formula	method	remark	electron injection barrier [eV]	hole injection barrier [eV]
1L WSe2–a-Y0.8Si0.2O1.6 interface	r2SCAN with hybrid band edges	a learned potential made the glass; this method failed its lab check	2.664	1.844